{"compound": "CsPdF₃", "space_group": "#166", "method": "HSE", "unit cell volume (hexagonal axes) [Å³]": 1106, "number of formula units Z": 12}
{"compound": "HfTiAuCu", "space_group": "#99", "method": "r²SCAN", "unit cell volume (4 atoms) [Å³]": 66.89}
{"compound": "MgSc₂O₄", "space_group": "#227", "method": "r²SCAN", "unit cell volume (Z = 8) [Å³]": 669.2, "volume per atom [Å³]": 11.95}
{"compound": "chalcopyrite TlCuTe₂", "method": "r2SCAN+rVV10", "unit cell volume (16 atoms) [Å³]": 493.6}
{"compound": "LiCdPTe₄", "space_group": "#82", "method": "LDA", "unit cell volume [Å³]": 429.1, "number of formula units Z": 2}
{"compound": "Ag₂ZnSiSe₂S₂", "space_group": "#7", "method": "r²SCAN", "unit cell volume (16 atoms) [Å³]": 358.4}
{"compound": "Fe₂Co", "space_group": "#164", "method": "optPBE-vdW", "unit cell volume [Å³]": 69.45, "number of atoms in the cell": 6, "volume per atom [Å³]": 11.57}
{"compound": "CsCoWCl₆", "space_group": "#51", "method": "r2SCAN+U+rVV10", "unit cell volume (18 atoms) [Å³]": 528.8, "volume per atom [Å³]": 29.38}
{"compound": "ordered BaS₀.₇₅Se₀.₂₅", "space_group": "#221", "method": "r²SCAN", "unit cell volume (8 atoms) [Å³]": 272.6, "volume per atom [Å³]": 34.08}
{"compound": "Ti₆TaMoGe₄", "space_group": "#12", "method": "N12", "unit cell volume [Å³]": 366.6, "number of formula units Z": 2}
{"compound": "Th₂ONTe₂", "space_group": "#71", "method": "optB86b-vdW", "unit cell volume (24 atoms) [Å³]": 556.3, "volume per atom [Å³]": 23.18}
{"compound": "YCdAl₄", "space_group": "#216", "method": "GGA-PBEsol", "unit cell volume [Å³]": 468.9, "number of formula units Z": 4, "volume per atom [Å³]": 19.54}
{"compound": "Hg2InSe", "space_group": "C2/m", "method": "PET-MAD-S 1.6+D3(BJ) (machine-learned potential)", "unit cell volume (16 atoms) [Å³]": 443.4, "volume per atom [Å³]": 27.71}
{"compound": "GePb₂", "space_group": "#156", "method": "r2SCAN+SOC", "unit cell volume [Å³]": 422.0, "number of atoms in the cell": 12, "volume per atom [Å³]": 35.17}
{"compound": "PbSn₅S₆", "space_group": "#12", "method": "SG4", "unit cell volume (Z = 2) [Å³]": 568.9}
{"compound": "K₂SrMo₂O₈", "space_group": "#166", "method": "r2SCAN+rVV10", "unit cell volume (hexagonal axes) [Å³]": 627.5, "number of atoms in the cell": 39, "volume per atom [Å³]": 16.09}